{"formula": "Ca3AgSn3Bi2", "sg": "P-62m", "xc": "r2SCAN+rVV10", "number of 4d electrons per silver atom in filled states": 9.8, "occupied Ag 4d band center relative to the Fermi level [eV]": -5.48, "number of 5s electrons per tin atom in filled states": 1.7, "occupied Sn 5s band center relative to the Fermi level [eV]": -7.04, "number of 5p electrons per tin atom in filled states": 3.0, "occupied Sn 5p band center relative to the Fermi level [eV]": -2.76}
{"formula": "V3RhIr2", "sg": "P4/mmm", "xc": "r²SCAN", "number of 3d electrons per vanadium atom in filled states": 3.8, "occupied V 3d band center relative to the Fermi level [eV]": -2.20, "number of 4d electrons per rhodium atom in filled states": 8.3, "occupied Rh 4d band center relative to the Fermi level [eV]": -3.20, "number of 5d electrons per iridium atom in filled states": 7.9, "occupied Ir 5d band center relative to the Fermi level [eV]": -3.65}
{"formula": "RaYbAgSe3", "sg": "Cmcm", "xc": "r2SCAN+rVV10", "number of 4d electrons per silver atom in filled states": 9.8, "occupied Ag 4d band center relative to the Fermi level [eV]": -3.87, "number of 5d electrons per ytterbium atom in filled states": 2.0, "number of 4f electrons per ytterbium atom in filled states": 13.4, "occupied Yb 4f band center relative to the Fermi level [eV]": -1.34, "number of 4p electrons per selenium atom in filled states": 4.9}
{"formula": "Pd2CuIn", "sg": "P4/mmm", "xc": "r²SCAN", "number of 5p electrons per indium atom in filled states": 2.1, "occupied In 5p band center relative to the Fermi level [eV]": -4.03}